Calculated properties

compound & symmetry & case & theory & lattice thermal conductivity within one 100 nm grain (a) [W/(m K)] & lattice thermal conductivity within one 100 nm grain (b) [W/(m K)] & lattice thermal conductivity within one 100 nm grain (c) [W/(m K)] \\
\hline
β-silver vanadium trioxide & Cm & at 300 K & r2SCAN & 0.88 & 2.3 & 0.77 \\
Zn3InAlO6 & R3m & at 300 K & r2SCAN & 16 & 16 & 4.8 \\
Sr4TeSe3 & P2/c & at 600 K & r²SCAN+rVV10 & 2.4 & 2.2 & 2.4 \\
Zn5TeSe4 & R3m & at 300 K & r2SCAN & 6.5 & 6.5 & 3.7 \\
KNaNdTaO5 & P4/nmm & at 300 K & r2SCAN & 2.4 & 2.4 & 1.5 \\
BeAl2S4 & I-42m & at 300 K & r2SCAN & 12 & 12 & 13 \\
AlN & P42/mnm & at 300 K & r2SCAN & 64 & 64 & 100 \\
Sr4BiO7 & P2_1 & at 300 K & r2SCAN & 1.3 & 1.1 & 1.3 \\
Hf2ZrPt4Sb4 & I-42m & at 300 K & r2SCAN & 4.4 & 4.4 & 3.5 \\
La2Hf2O5Se2 & I4/mmm & at 600 K & r2SCAN & 3.9 & 3.9 & 1.1 \\
NaPrO2 & I4_1/amd & at 600 K & r2SCAN & 2.2 & 2.2 & 2.3 \\
BaMnO3 & P63cm & at 300 K & r²SCAN+U & 1.9 & 1.9 & 26 \\
La2SiO4(CO3) & P-1 & at 600 K & r2SCAN & 1.4 & 1.3 & 1.2 \\
Al2TeS4 & I4/m & at 300 K & r2SCAN & 3.4 & 3.4 & 4.9 \\
SrGe(PO4)2 & C2/c & at 600 K & r2SCAN & 1.3 & 2.4 & 1.6 \\
Ca6N2Te3 & R-3c & at 600 K & r²SCAN+rVV10 & 0.96 & 0.96 & 1.6 \\
Y3Mg2TiS8 & R-3m & at 300 K & r2SCAN & 3.6 & 3.6 & 3.4 \\
Ba3Fe2O6 & I4/mmm & at 300 K & r²SCAN+U & 4.2 & 4.2 & 2.1 \\
distorted infinite-layer CaFeO2 & - & at 300 K & r²SCAN+U & 6.8 & 6.8 & 4.5 \\
BiGaSeO6 & P-31c & at 300 K & r2SCAN & 4.1 & 4.1 & 3.1 \\
Ti(AsO4)F & C2/c & at 300 K & r2SCAN & 5.6 & 2.2 & 5.5 \\
Cu2ZnSiSe2S2 & C2 & at 600 K & r2SCAN & 1.4 & 1.5 & 1.5 \\
Cr2S3 (chromic sulfide) & P2_1/m & at 300 K & r2SCAN & 4.2 & 13 & 4.5 \\
K2NaAlP2 & Ibam & at 300 K & r²SCAN+rVV10 & 2.2 & 1.4 & 3.2 \\